Calculated properties

At the rVV10 level, Ca2 In2 S5 (P-3m1, trigonal) shows a unit cell volume (Z = 1) of 230.6 Å³.

According to r2SCAN, brucite Mg(OH)2 (P-3m1) has a cell volume V of 40.05 Å³ and a number of formula units Z of 1.